Calculated properties

At the DFT-r2SCAN level, CuAu4Ga2 in R-3m shows an unscreened plasma energy of the conduction electrons of 7.36 eV, a smallest principal Drude plasma energy ħω_p of 6.17 eV, a localised surface plasmon Q factor (−ε_1/ε_2) for 633 nm light of 2.5, an absorptance averaged over the solar spectrum in the opaque limit of 21 %, a luminous transmittance T_lum for a 10 nm thin film of 46 % and a width of the hyperbolic region of 0.00 eV.
According to r²SCAN+rVV10, the PtS2(0001)/BAs(111)B interface has an ideal work of separation (W_sep) of 0.76 J m⁻², a shortest interfacial contact distance of 1.93 Å and an interface dipole barrier of 0.32 eV.
According to r²SCAN+rVV10, C13H11CuN3O2S in P-1, No. 2 has a copper site moment of 0.68 μB.
According to r²SCAN+rVV10 with HSE06 band edges, Ir(110) deposited on InGaP2(112) [zincblende (110)], coincidence cell 3 (remark: this method failed a lab check: a barrier's change between two metals on one substrate) has a Schottky barrier height for electrons of 1.04 eV and a Schottky barrier height for holes of 0.739 eV.